Simulation summary

- GeSi₁₁ (space group P3m1): WC volume of the conventional unit cell (Z = 1) 247.3 Å³
- Ge₂SbAsSe₅ (space group P3m1): rev-vdW-DF2 volume of the conventional unit cell 215.2 Å³, number of atoms in the cell 9, volume per atom 23.91 Å³
- Sc₄CuO₇ (space group C2/m): r²SCAN+rVV10 volume of the conventional unit cell 260.6 Å³, number of formula units Z 2, volume per atom 10.86 Å³
- Co2Ir (space group I4/mmm): DFT (PBEsol) volume of the conventional unit cell 70.52 Å³, number of atoms in the cell 6
- KIr2P2F (space group I4/mmm): DFT (r2SCAN) volume of the conventional unit cell 277.4 Å³, number of atoms in the cell 12
- Hf6TaNbC8 (space group C2/m): DFT (PBEsol) volume of the conventional unit cell 381.8 Å³, number of formula units Z 2
- PtMn (space group R3̄m): SCAN+rVV10 (remark: not the ground state; doubtful) volume of the conventional unit cell (hexagonal axes, 12 atoms) 151.9 Å³
- orthorhombic AgInSe₂: MACE-MPA-0 (machine-learned potential) volume of the conventional unit cell 467.6 Å³, number of atoms in the cell 16
- Ir2PdIn2Ga (space group I4mm): DFT (r2SCAN) volume of the conventional unit cell (Z = 4) 385.5 Å³
- FeB-type TiSi (space group Pnma): revTPSS volume of the conventional unit cell 116.1 Å³, number of atoms in the cell 8
- EuPdCd4 (space group Cmcm): PBE+U volume of the conventional unit cell 593.5 Å³, number of formula units Z 4
- InSc₂CSn (space group P4/mmm): DFT (PBEsol) volume of the conventional unit cell (5 atoms) 92.27 Å³